Calculated properties

Crystal & Space group & Theory & Remark & Result \\
\hline
Cs$_2$SiS$_3$ & C2/m & r2SCAN+rVV10 & - & total spin moment 0.00 μB/formula unit \\
PdV$_2$O$_6$ & P-1 & r2SCAN+U & - & magnetic moment 0.00 μB per formula unit \\
Ca$_2$MgSi$_2$O$_7$ & P2$_1$/c & HSE06 & - & net magnetic moment 0.00 μB/formula unit \\
PuBr3 & Cmcm & rVV10+SOC & another spin order may be lower & net magnetic moment per f.u. 4.71 μ_B \\
V$_2$Ru$_5$SiB$_2$ & P4/mbm & r2SCAN & - & net moment 0.93 μB/formula unit \\
Co3Al2Si & P-3m1 & PBE & - & magnetic moment 1.30 μB/formula unit \\
PbCr$_3$SnO$_9$ & Cc & r2SCAN & another spin order may be lower & total spin moment per formula unit 4.00 μB \\
Ba$_2$NaRuO$_6$ & Fm-3m & PBE & another spin order may be lower & total magnetic moment 0.67 μB per formula unit \\
Th$_2$CN & R-3m & HSE06 & - & total magnetic moment 0.00 μB per formula unit \\
NaPuO(AsO4) & C2/c & r2SCAN & - & magnetic moment 4.0 μB/formula unit \\
Lu2Mn3NiGe4 & C222 & LDA & another spin order may be lower & magnetic moment 4.54 μB/formula unit \\
PbZnIn$_2$Se$_4$ & Cmc2$_1$ & r2SCAN+rVV10 & - & total spin moment per formula unit 0.00 μB \\
Mn$_3$Si & Fm-3m & LDA & - & total magnetic moment 1.37 μB per formula unit \\
Sr$_8$TiRuO$_{12}$ & R-3 & PBEsol & another spin order may be lower & total magnetic moment 2.00 μB per formula unit \\
monoclinic Br1 Ho1 Mo1 O4 & C2/m, monoclinic & r2SCAN+rVV10 & 4f moments left out & magnetic moment 0.00 μB per formula unit \\
MgFeIrSn & F-43m & MS-B86bl & another spin order may be lower & magnetic moment 1.92 μB per formula unit \\
Sr$_2$NiRhO$_6$ & P2$_1$/c & r2SCAN & - & magnetic moment 0.00 μB/formula unit \\
NbAl$_2$Mn$_3$ & P4/mmm & rev-vdW-DF2+SOC & doubtful: the result may owe much to the strain of another method's geometry; another spin order may be lower & total magnetic moment 5.35 μB per formula unit \\
HgBeSe$_2$ & I-42d & r2SCAN & - & magnetic moment per formula unit 0.00 μB \\
V$_6$IrSi & Pm-3 & r2SCAN & - & net moment 0.00 μB/formula unit \\
Nb3N & C2221 & r2SCAN & - & total magnetic moment 0.00 μB per formula unit \\
CsZnFeF$_6$ & Imma & PBE+U & - & total magnetic moment per formula unit 0.00 μB \\
BiSiO$_2$N & P4mm & r2SCAN & - & magnetic moment 0.00 μB per formula unit \\
V$_3$WTe$_7$Se & R3m & r2SCAN+rVV10 & - & total spin moment 1.00 μB per formula unit \\
Na$_2$AlNiO$_4$ & P2/m & HSE06 & not the ground state & net moment per formula unit 0.00 μB \\
ZrNiCu2 & Cmcm & r2SCAN & - & total magnetic moment 0.00 μB/formula unit \\
CsSb$_2$F$_7$ & C2/c & r2SCAN+rVV10 & - & net moment per formula unit 0.00 μB \\
Ti$_6$RuSb$_2$ & P-62m & r2SCAN & - & magnetic moment 0.00 μB per formula unit \\
Ba3Ni2O5 & Cmmm & BEEF-vdW & another spin order may be lower & magnetic moment per formula unit 0.85 μB \\
RbCuCoO$_2$ & P-42$_1$m & r2SCAN+U & - & magnetic moment 0.00 μB per formula unit \\
ScInGaCrO$_6$ & R3 & mBJ & another spin order may be lower & magnetic moment 3.0 μB per formula unit \\
BiHfTaMoS$_6$ & P6$_3$/m & PBEsol & - & net moment per formula unit 0.00 μB \\